Simulation summary

compound & symmetry & theory & largest altermagnetic band splitting [eV] & average AM spin splitting [eV] & E(lowest non-altermagnetic order) − E(lowest altermagnetic order) [meV per magnetic atom] \\
\hline
FeMn₂O₆Re & #14 & r2SCAN+U & 0.27 & 0.072 & 16.4 \\
C₂FeN₄Na & #58 & r²SCAN & 0.45 & 0.076 & 38.8 \\
NiCoF5 & C2 & r2SCAN+U & 0.17 & 0.024 & 2.4 \\
TaBr2F2 & Cmce & r2SCAN+rVV10 & 0.03 & 0.011 & 0.0 \\
CoO & #194 & r2SCAN+U+rVV10 & 0.47 & 0.086 & 39.7 \\
CaMnF4 & I4/mcm & r2SCAN+U & 0.18 & 0.035 & 0.0 \\
CrF₃Na & #62 & r²SCAN & 0.01 & 0.001 & 2.2 \\
Br₅F₂KMo₂ & #5 & r²SCAN & 0.14 & 0.024 & 0.5 \\